First-principles data

formula & space group & theory & remark & result \\
\hline
lead indium sulfide Pb$_{3}$In$_{2}$S$_{6}$ & C2/m, no. 12 & DFT-r2SCAN & - & K$_{0}$ 51 GPa \\
barium zirconium tin oxide Ba$_{2}$ZrSnO$_{6}$ & Fm-3m, no. 225 & DFT-r2SCAN & - & ⟨q$_{Bader}$⟩(Ba) 1.58 e; ⟨q$_{Bader}$⟩(Zr) 2.64 e; ⟨q$_{Bader}$⟩(Sn) 2.56 e; ⟨q$_{Bader}$⟩(O) -1.39 e \\
calcium vanadium palladium oxide CaV$_{2}$PdO$_{8}$ & P-3, no. 147 & r2SCAN+D3(BJ)-ATM & - & min. optical phonon freq. at Γ (imag. as negative) -58.52 cm-1; direction-averaged optical dielectric constant 5.567; direction-averaged n(0) 2.360; optical birefringence (extraordinary minus ordinary) -0.208 \\
Y4C5 & Pbam & r2SCAN+rVV10 & - & width of the hyperbolic energy window 0.00 eV; chroma in the L*a*b* color space 1; lightness in CIE L*a*b* colour space 62; redness (a*) 0.00; b* value 1; lowest plasma energy E$_{p}$ over electric-field directions 2.62 eV \\
zinc iron oxide ZnFe$_{2}$O$_{4}$ & P3m1, no. 156 & r2SCAN+U & - & hole effective density of states (Nv) at room temperature 7.5e+20 per cm³; energy separation to the next valence band of the same spin 0.00 eV; energy distance to the opposite-spin VBM 0.07 eV \\
sodium silver indium telluride NaAgIn$_{2}$Te$_{4}$ & I-42m, no. 121 & PET-OMat-S (machine-learned potential) & - & min. optical phonon freq. at Γ (imag. as negative) 30.48 cm-1 \\
Ba$_{2}$RbSbO & P4/mmm, no. 123 & MACE-MPA-0+D3(BJ) (machine-learned potential) & - & Hill-averaged shear modulus G$_{H}$ 22.93 GPa; E$_{Hill}$ 57.77 GPa; C$_{11}$ 77.15 GPa; C$_{12}$ 28.21 GPa; C$_{13}$ 17.12 GPa; C$_{33}$ 81.71 GPa \\
sodium niobium oxide Na$_{3}$Nb$_{4}$O$_{12}$ & P1, no. 1 & DFT-r2SCAN & the magnetic order is undecided & maximum local magnetic moment 0.20 Bohr magnetons; J$_{s}$ 0.05 T; unsigned degree of spin polarisation at E$_{F}$ 89 %; energy gain of the FM state over the most stable alternative spin configuration 1 meV per magnetic atom \\
ordered In$_{0.875}$Al$_{0.125}$Sb & F-43m, no. 216 & r2SCAN+rVV10 & without LO-TO splitting & ω$_{max}$(Γ) 289 cm-1 \\
Mg2NiAs2 & P63/mmc & DFT-r2SCAN & - & volume-normalized absorption cross section of a small nanosphere in water (400–700 nm) 19 μm²/μm³; volume-normalized absorption cross section of a small nanosphere in water (700–1350 nm) 8.5 μm²/μm³ \\
TiRu(100)/titanium nitride (100) & - & r2SCAN+rVV10 & - & separation work 4.82 J/m²; shortest interfacial contact distance 2.06 Å; contact potential difference 1.12 eV \\
Ca2GaBiAs & P21/m & r2SCAN+rVV10 & - & CIE 1976 lightness 67; a* value 3; CIE b* -3; CIELAB chroma C* 4 \\